- Te$_{2}$SO$_{4}$F$_{6}$ (P2$_{1}$2$_{1}$2$_{1}$): r2SCAN meta-GGA bulk modulus B 14 GPa
- ZrTi$_{6}$Bi$_{6}$ (P6/mmm): r2SCAN meta-GGA bulk modulus B 93 GPa
- CaAcZn$_{2}$ (Fm$\bar{3}$m): r2SCAN meta-GGA bulk modulus B 41 GPa
- Pd2CuZn3 (P4/mmm): r2SCAN meta-GGA bulk modulus B 151 GPa
- C4H3AgN2O (P21/c): r2SCAN+rVV10 bulk modulus B 34 GPa
- YCu$_{6}$In$_{6}$ (Immm): r2SCAN meta-GGA bulk modulus B 98 GPa
- GaAl$_{4}$As$_{2}$Bi$_{3}$ (I$\bar{4}$m2): r2SCAN meta-GGA bulk modulus B 54 GPa
- TiV$_{3}$O$_{8}$ (P1): r2SCAN+U bulk modulus B 169 GPa
- Ni$_{3}$Zn$_{22}$ (C2/m): r2SCAN meta-GGA bulk modulus B 109 GPa
- TbPO4 (I41/amd): PBE, Reuss's bound, as under hydrostatic pressure bulk modulus B 129 GPa
- Ti$_{2}$PdPtCu$_{2}$In$_{2}$ (P$\bar{4}$m2): r2SCAN meta-GGA bulk modulus B 154 GPa
- ScAu2Al (Fm-3m): DFT (PBEsol) bulk modulus B 132 GPa
- Cu2SiTe3 (Cc): r2SCAN+rVV10 bulk modulus B 62 GPa
- NaTi$_{5}$O$_{4}$ (R$\bar{3}$m): r2SCAN+rVV10 bulk modulus B 167 GPa
- PdAuSn$_{6}$Sb$_{2}$ (C2): PET-MAD-S 1.6 (machine-learned potential) bulk modulus B 52 GPa
- Fe$_{2}$Ni$_{9}$Ge (P4/mmm): MACE-MPA-0 (machine-learned potential) bulk modulus B 203 GPa
- dipotassium trithionate (Pnma): r2SCAN meta-GGA bulk modulus B 19 GPa
- Sc$_{7}$In$_{3}$ (Immm): r2SCAN meta-GGA bulk modulus B 69 GPa
- Zr$_{2}$TaMn (P4mm): r2SCAN meta-GGA bulk modulus B 134 GPa
- bismuth orthoniobate (C2/c): PET-MAD-S 1.6 (machine-learned potential) bulk modulus B 118 GPa
- Sn3Si5 (P-43m): DFT-LDA bulk modulus B 73 GPa
- AgGa$_{3}$As$_{2}$Te$_{2}$ (P$\bar{4}$m2): DFT (PBEsol) bulk modulus B 57 GPa
- Ga3AlBi3As (#6): MACE-MPA-0 (machine-learned potential) bulk modulus B 45 GPa
- Sc$_{5}$HfAg$_{4}$ (P4/mmm): r2SCAN meta-GGA bulk modulus B 86 GPa